Calculated properties

According to r2SCAN meta-GGA, Ni5Cu2Be5Zn2 [P4mm] has a cell volume V (14 atoms) of 136.4 Å³.

At the DFT (PBE) level, Zr2Rh2BiSb [R3m] shows a cell volume V (hexagonal axes) of 390.3 Å³ and a number of formula units Z of 3.